1. Ba3Se9Ta2 in P2_1/c, monoclinic: rev-vdW-DF2 unit cell volume (Z = 4) 1581 Å³
2. BaPdGaSi2 in I4mm: PET-OMAD-S (machine-learned potential) unit cell volume 201.3 Å³, number of atoms in the cell 10
3. NaCl-type calcium telluride: DFT-r2SCAN unit cell volume 260.9 Å³, number of formula units Z 4, volume per atom 32.61 Å³
4. As2HfRh2Ti in P-4m2, tetragonal: optB86b-vdW unit cell volume 105.9 Å³, number of formula units Z 1
5. AgTi2 in I4/mmm, tetragonal: DFT-PBE unit cell volume 104.2 Å³, number of formula units Z 2, volume per atom 17.36 Å³
6. AgPdSc2 in Fm-3m, cubic: DFT-r2SCAN unit cell volume (16 atoms) 302.4 Å³
7. Co5InNiRh in Pm, monoclinic: DFT-PBEsol unit cell volume (16 atoms) 194.3 Å³
8. Ir2MgTa in P4/mmm, tetragonal: LAK unit cell volume (4 atoms) 63.83 Å³, volume per atom 15.96 Å³
9. AsO4V in P2_1/m, monoclinic: DFT-r2SCAN unit cell volume (Z = 2) 188.5 Å³, volume per atom 15.71 Å³
10. Li3YBr6 (lithium yttrium bromide) in Fm-3m, cubic: DFT-PBEsol unit cell volume (Z = 4) 1210 Å³
11. ordered In0.25Ga0.75S in P3m1, trigonal: PBE+D3(BJ) unit cell volume (8 atoms) 181.5 Å³
12. AlGaIn2N4 in I-42m, tetragonal: DFT-PBE unit cell volume 215.3 Å³, number of formula units Z 2
13. YZn2Zr in P4/mmm, tetragonal: BLYP unit cell volume 85.74 Å³, number of formula units Z 1
14. AlCY2 in R-3m, rhombohedral: r²SCAN+SOC unit cell volume (hexagonal axes) 262.9 Å³, number of formula units Z 3, volume per atom 21.91 Å³
15. CaO3Zn2 in I-4m2, tetragonal: DFT-PBEsol unit cell volume (12 atoms) 160.7 Å³
16. AcZn2 in Imma: DFT-r2SCAN unit cell volume 291.7 Å³, number of formula units Z 4
17. corundum-type vanadium sesquioxide: BLYP unit cell volume (hexagonal axes, 30 atoms) 307.2 Å³, volume per atom 10.24 Å³
18. Ag5BrF4 in I4/m, tetragonal: r²SCAN+D3(BJ) unit cell volume 321.0 Å³, number of formula units Z 2, volume per atom 16.05 Å³
19. AlAu3Zn2 in Cmmm, orthorhombic: DFT-r2SCAN unit cell volume (Z = 2) 188.9 Å³
20. C7H7IO4 in P-1: rVV10 unit cell volume 427.7 Å³, number of formula units Z 2, volume per atom 11.26 Å³
21. CuGaSTe in Cc: PET-MAD-S 1.6 (machine-learned potential) unit cell volume 362.5 Å³, number of formula units Z 4, volume per atom 22.66 Å³
22. AgAl6Sr in P4/mmm, tetragonal: rMS-RPBEl unit cell volume (Z = 1) 169.0 Å³, volume per atom 21.12 Å³
23. BCr6W6 in Fd-3m, cubic: DFT-PBE unit cell volume 1394 Å³, number of atoms in the cell 104
24. AlOSr3 in Pm-3m, cubic: DFT-PBEsol unit cell volume 133.4 Å³, number of atoms in the cell 5
25. Ba10O in P-4, tetragonal: DFT-r2SCAN unit cell volume 706.3 Å³, number of formula units Z 1
26. NaLi3C2O6 in C2/m: DFT-PBEsol unit cell volume 248.3 Å³, number of atoms in the cell 24
27. HgCdS2 in I-42d: r²SCAN+rVV10 unit cell volume 405.0 Å³, number of formula units Z 4, volume per atom 25.31 Å³
28. Cd2Se3TeZn2 in Pm, monoclinic: SG4 unit cell volume (8 atoms) 212.6 Å³
29. 6H-ZnS in P63mc: DFT (LDA) unit cell volume 228.5 Å³, number of atoms in the cell 12
30. Fe3IrSi4 in R3, rhombohedral: DFT-HSE06 (remark: doubtful) unit cell volume (hexagonal axes) 287.2 Å³, number of formula units Z 3
31. Rb3NaAu2Bi2 in Pm: DFT-r2SCAN unit cell volume 292.5 Å³, number of atoms in the cell 8
32. BV2 in I4/mcm, tetragonal: DFT-PBE unit cell volume 126.4 Å³, number of formula units Z 4